Calculated properties

With r2SCAN, we obtain for Li2MgPt4Zn intermetallic (space group No. 123) a ρ_calc of 13.39 g/cm^3, an E_compound − E_competing phases of 26 meV per atom, a cohesive energy per atom of 4.32 eV/atom and a density of states at the Fermi energy of 0.26 per eV per atom.
Calculations on Li2CuGe (space group F-43m) with PBEsol yield a ρ_calc of 4.895 g/cm^3, a nearest-neighbor distance averaged over all atoms of 2.547 Å, a lattice parameter a of 5.883 Å and an average distance from the Ge site to its 8 nearest neighbors of 2.547 Å.